Calculated properties

| Crystal | Space group | System | Functional | Remark | Result |
|---|---|---|---|---|---|
| Zn2Au3Cu3 | #71 | - | r2SCAN | - | unscreened Drude plasma energy 7.14 eV; minimum unscreened plasma energy over polarizations 6.24 eV; localised surface plasmon Q factor (−ε1/ε2) for 633 nm light 3.2; solar-weighted absorptance of an optically thick sample 20 %; light transmittance τv of a 10 nm layer 46 %; spectral width of the hyperbolic regime 0.00 eV |
| Au2CaBaAs2 | #164 | - | r2SCAN | - | elastic stiffness constant C11 145 GPa; elastic stiffness constant C12 61.2 GPa; elastic stiffness constant C13 28.3 GPa; elastic stiffness constant C33 81.6 GPa; elastic stiffness constant C44 28.3 GPa; elastic stiffness constant C14 9.2 GPa |
| Magnéli phase V5O9 | - | - | revTPSS | - | net magnetic moment μ 0.50 μ_B/atom |
| PdCoSe4 | #10 | - | r2SCAN+rVV10 | - | unscreened Drude plasma energy 3.74 eV; minimum unscreened plasma energy over polarizations 2.71 eV; ħω of the lowest plasmon 5.97 eV; solar-weighted absorptance of an optically thick sample 43 %; light transmittance τv of a 10 nm layer 20 %; spectral width of the hyperbolic regime 0.00 eV |
| CoNiAgF6 | #15 | - | r2SCAN+U | - | average volume of silver atoms by Bader partitioning 19.1 Å^3; average volume of nickel atoms by Bader partitioning 8.9 Å^3; average volume of cobalt atoms by Bader partitioning 7.5 Å^3; average volume of fluorine atoms by Bader partitioning 13.9 Å^3 |
| GaZnRh4Fe2 | #123 | - | r2SCAN | - | 3d orbital population per Fe atom (occupied states) 6.4; DOS-weighted average of E − EF over occupied Fe 3d states -3.94 eV; 4d orbital population per Rh atom (occupied states) 8.5; DOS-weighted average of E − EF over occupied Rh 4d states -2.86 eV; 3d orbital population per Zn atom (occupied states) 10; DOS-weighted average of E − EF over occupied Zn 3d states -7.15 eV |
| TaAu | Cmme | - | PBEsol | without LO-TO splitting | highest phonon wavenumber at q = 0 (without LO–TO splitting) 185 cm-1 |
| HfWS4 | #187 | on the lattice of WMoS4 | rVV10 | - | density of states within about 0.2 eV of the Fermi energy 0.165 states/eV per atom |
| IrU | #63 | - | r2SCAN | - | formation energy per atom -0.68 eV/atom |
| Ima2 Ca2Al2O5(010) on Ima2 Ca2Ga2O5(010) | - | - | r2SCAN+rVV10 | - | ideal work of separation (W_sep) 3.24 J/m2; closest atomic contact across the interface 1.79 Å; potential step due to the interface dipole -0.00757 eV |
| WScCa2O6 | #14 | - | HSE06 | - | calculated lowest direct bandgap 1.19 eV |
| orthorhombic Ni2Si | - | - | r2SCAN | - | relative change in cell parameter a (%) for a relative volume change of 1% 0.55; percent change in lattice parameter b per 1% change in volume 0.21; percent change in lattice parameter c per 1% change in volume 0.24 |